intermetallic ScLa2Al2 (space group Cmmm) / HISS / electronic DOS in a window of about ±0.2 eV centered on the Fermi energy 0.517 states/eV per atom
BaAg2GeSe4 (space group I222), Ho incorporated on the Ag sublattice, defect formation energy minimized over growth conditions / r2SCAN+rVV10 with HSE06 band edges (remark: further charges may be stable) / defect formation enthalpy with the Fermi energy at midgap 2.86 eV
calcium bismuth oxide (Ca2Bi2O7) (space group P-1) / PET-OMat-S (machine-learned potential) / B0 63 GPa
SrBePF (space group P4/nmm) / r2SCAN shifted to the HSE06 gap / ordinary-ray index of refraction at a wavelength of 589 nm 2.72 / index of refraction along c at a wavelength of 589 nm 2.39
TiNi14Al (space group P4/mmm) / r²SCAN / Ti 3d partial density of states at the Fermi level per eV per Ti atom 0.41 / Ni 3d partial density of states at the Fermi level per eV per Ni atom 1.11 / Al 3p partial density of states at the Fermi level per eV per Al atom 0.19
potassium bismuth selenide (K2Bi8Se13) (space group C2/m) / r2SCAN+rVV10 / distance to the convex hull 0.0 meV atom⁻¹ / atomisation energy per atom 3.11 eV per atom / crystal density 6.71 g cm⁻³ / ΔHf (incl. SOC) -0.519 eV per atom
wolframite-type ScNbO4, +2% uniaxial deformation along [001], cell otherwise fixed / r2SCAN+SOC / energy difference ΔE with respect to the unstrained lattice 4.388 meV atom⁻¹ / applied uniaxial stress (σ > 0 for tension) 5.988 GPa
CsTe2O6 (space group R-3m) / r²SCAN / electron effective mass for density of states calculations 0.39 m0 / NC (300 K) 6e+18 cm⁻³ / splitting between the lowest and second-lowest conduction bands 1.83 eV / effective mass of holes 0.72 m0 / hole density-of-states effective mass 4.6 m0 / effective density of states in the valence band at 300 K 2.5e+20 cm⁻³
intermetallic HfTi2Rh3 (space group P4/mmm) / r²SCAN / ħω_p 3.63 eV / square root of the mean-square Fermi velocity 3.31 ×10⁵ m/s / electrical resistivity times electron MFP 13.5 ×10⁻¹⁶ Ω m² / ωp,min 2.44 eV / largest principal plasma frequency 4.10 eV / ρ × λ (best axis) 11.1 ×10⁻¹⁶ Ω m²
Rb2Ga2O(OH)6 (space group Aea2) / r²SCAN / electric field gradient Vzz at Rb 4.61 ×10²¹ V/m² / Rb quadrupolar asymmetry parameter ηQ 0.84 / abs(CQ) for Rb 14.9 MHz / position of the highest-frequency peak in the rubidium NQR spectrum 8.27 MHz / electric field gradient Vzz at Ga -3.06 ×10²¹ V/m² / Ga quadrupolar asymmetry parameter ηQ 0.62
GeTe2 (space group Fdd2) / r2SCAN+rVV10 / conduction-band effective mass 0.94 m0
chromium molybdenum oxide (CrMoO4) (space group I4_1md) / r2SCAN+U / shear modulus 113 GPa / tensile modulus 291 GPa / Poisson ratio 0.29 / crystal density 5.53 g cm⁻³ / bulk modulus −V(∂P/∂V) 226 GPa / elastic anisotropy (universal index) 1.1
F-43m SiGe(110)/R-3m KNdTe2(10-14) junction / r2SCAN+rVV10 with HSE06 band edges (remark: 4f levels left out) / valence band lineup (film measured from the substrate) 0.42 eV / conduction band lineup (film measured from the substrate) -0.16 eV
Ag2CuAsS4 (space group I-4) / r2SCAN + SOC (remark: The undoped crystal's own electrons and holes change the coefficient by 10 μV/K or more up to 10¹⁸ per cm³ at 600 K and up to 10¹⁹ at 900 K, and the second set's often at heavier doping and lower temperature too. Those values, of which some even have their sign reversed, hang on the gap, and on giving electrons and holes the same relaxation time. r2SCAN usually makes a gap too narrow. HSE06 gives these bands a gap of 1.34 eV) / intrinsic carrier conc. (T = 300 K) 1.9e+14 cm⁻³ / intrinsic carrier conc. (T = 600 K) 1.8e+17 cm⁻³ / intrinsic carrier conc. (T = 900 K) 3.2e+18 cm⁻³
OsOBr2 (space group Immm) / r2SCAN+rVV10 / enthalpy of formation -0.60 eV per atom
ruthenium iridium oxide (RuIrO4) (space group Cmmm) / r²SCAN / electronic density of states N(EF) with SO coupling 0.35 per eV per atom / binding energy per atom relative to free atoms (SOC included) 5.07 eV per atom